First-principles data

| compound | space group | theory | result |
|---|---|---|---|
| Fe₂GaV | Fm-3m | hybrid DFT (HSE06) | volume of the unit cell (16 atoms) 179.7 Å³; volume per atom 11.23 Å³ |
| Cs2CaHgF6 | Fm-3m | DFT (PBE) | volume of the unit cell 792.8 Å³; number of atoms in the cell 40 |
| Hf₂GaAs₃ | P-4m2 | SCAN | volume of the unit cell 108.5 Å³; number of atoms in the cell 6 |
| HfIrCu | Imma | DFT (r2SCAN) | volume of the unit cell (12 atoms) 185.2 Å³; volume per atom 15.43 Å³ |
| WCo₃In₂ | P4/mmm | DFT (PBEsol) | volume of the unit cell (6 atoms) 83.44 Å³ |
| La₄InSbS₉ | P4₁2₁2 | DFT (r2SCAN) | volume of the unit cell 3049 Å³; number of formula units Z 8 |
| TiPtPb | F-43m | DFT (PBEsol) | volume of the unit cell 245.0 Å³; number of atoms in the cell 12; volume per atom 20.42 Å³ |
| CsCl-type CoSi | Pm-3m | PET-OMat-S (machine-learned potential) | volume of the unit cell (2 atoms) 21.60 Å³ |
| Sr₂ZrIrO₆ | C2/m | SevenNet-l3i5 (machine-learned potential) | volume of the unit cell (Z = 2) 269.5 Å³; volume per atom 13.48 Å³ |
| Ga₂S₂Te | Cc | PET-OMAD-S+D3(BJ) (machine-learned potential) | volume of the unit cell (Z = 4) 470.4 Å³ |
| C₇H₈Cu₂N₁₆ | P-1 | r2SCAN+rVV10 | volume of the unit cell (Z = 2) 719.4 Å³ |
| SrCuMnSe₃ | Cmcm | DFT (r2SCAN) | volume of the unit cell 524.8 Å³; number of formula units Z 4 |